{"compound": "Zn5S3Se2", "space_group": "Imm2", "method": "DFT (PBEsol)", "volume of the unit cell [Å³]": 407.7, "number of atoms in the cell": 20, "volume per atom [Å³]": 20.39}
{"compound": "Rb2GdF6", "space_group": "P-62m", "method": "r2SCAN meta-GGA", "volume of the unit cell [Å³]": 151.0, "number of atoms in the cell": 9, "volume per atom [Å³]": 16.78}
{"compound": "Zr3O7", "space_group": "Pc", "method": "r2SCAN+rVV10", "volume of the unit cell (Z = 8) [Å³]": 963.2}
{"compound": "Pt4NiPd3Si8", "space_group": "Pm", "method": "RPBE", "volume of the unit cell (16 atoms) [Å³]": 242.9}
{"compound": "SiO2", "space_group": "Ima2", "method": "PET-MAD-S 1.6 (machine-learned potential)", "volume of the unit cell (Z = 8) [Å³]": 426.4, "volume per atom [Å³]": 17.77}
{"compound": "RuCuGa", "space_group": "I4mm", "method": "PET-OMAD-S (machine-learned potential)", "volume of the unit cell (Z = 2) [Å³]": 77.15}
{"compound": "BaCu2B2O6", "space_group": "I4/mcm", "method": "MACE-MPA-0 (machine-learned potential)", "remark": "not the ground state", "volume of the unit cell (44 atoms) [Å³]": 652.1}
{"compound": "SrRhO6I", "space_group": "P312", "method": "r2SCAN meta-GGA", "volume of the unit cell [Å³]": 126.4, "number of formula units Z": 1, "volume per atom [Å³]": 14.05}
{"compound": "CdSe", "space_group": "P3_121", "method": "Stillinger-Weber (force field)", "remark": "doubtful", "volume of the unit cell (6 atoms) [Å³]": 160.0, "volume per atom [Å³]": 26.67}
{"compound": "Y3TaS7", "space_group": "P6_3mc", "method": "r2SCAN meta-GGA", "volume of the unit cell [Å³]": 495.0, "number of atoms in the cell": 22}
{"compound": "GeSi5N8", "space_group": "Pm", "method": "r2SCAN meta-GGA", "volume of the unit cell (14 atoms) [Å³]": 149.9}
{"compound": "B2 RuAl", "space_group": "Pm-3m", "method": "r2SCAN meta-GGA", "volume of the unit cell [Å³]": 26.51, "number of atoms in the cell": 2}